Crystal & Symmetry & Method & Remark & Piezoelectric stress coefficient (e34) [C/m²] & Piezoelectric stress coefficient (e36) [C/m²] \\
\hline
Be2Si2AsP3 & C2 & r²SCAN & signs depend on the cell's orientation & -0.12 & -0.12 \\